Calculated properties

* YSc2Ga3N6 in P-3m1, No. 164: PBEsol theoretical band gap 0.33 eV
* In3AsTe3 in Cm, holes: r2SCAN + spin-orbit coupling (remark: The undoped crystal's own electrons and holes change the coefficient by 10 μV/K or more up to 10¹⁸ per cm³ at 300 K, up to 10¹⁹ at 600 K and up to 10²⁰ at 900 K, and the second set's often at heavier doping and lower temperature too. Those values, of which some even have their sign reversed, hang on the gap, and on giving electrons and holes the same relaxation time. r2SCAN usually makes a gap too narrow. HSE06 gives these bands a gap of 0.37 eV) Seebeck coefficient at 600 K (doping 1e+18 per cm³) -54 μV/K, Seebeck coefficient at 600 K (doping 1e+19 per cm³) 124 μV/K, Seebeck coefficient at 600 K (doping 1e+20 per cm³) 193 μV/K, Seebeck coefficient at 600 K (doping 1e+21 per cm³) 47 μV/K
* Sc3RuGa3Sn2 in P-62m, No. 189: r2SCAN unscreened plasma energy of free electrons 2.02 eV, least unscreened plasma energy over polarisations 1.76 eV, lowest plasmon 14.79 eV, sunlight absorbed by an opaque piece 48 %, daylight through a 10 nm film 20 %, width of hyperbolic range 0.00 eV
* Cu17Mg7O24 in Pmm2: r2SCAN mean electron effective mass 3.80 m_e
* Zn2Ni3O8 in C2/m, (110) surface, ending in O over O and Zn, from the bulk band edges: r2SCAN+U surface electron affinity 6.22 eV
* SnGe3O8 in Immm, No. 71, Al at the Sn position (Al_Sn): HSE06 (remark: further charges may be stable) zero phonon line (electron capture at charge 0) 2.70 eV, relaxation energy (electron capture at charge 0) 1.41 eV, mean phonon energy (electron capture at charge 0) 65 meV, lower bound on the Huang Rhys factor (electron capture at charge 0) 21.8, classical barrier to nonradiative capture (electron capture at charge 0) 0.29 eV, emission peak if radiative (electron capture at charge 0) 1.29 eV
* LaYNi4Sn2 in P-6m2, No. 187: r2SCAN bulk modulus 82 GPa
* SiS2(010)/SrN2O6(100) stack: r2SCAN+rVV10 work of separation 0.154 J/m², shortest distance across 3.14 Å, interface dipole -0.0753 eV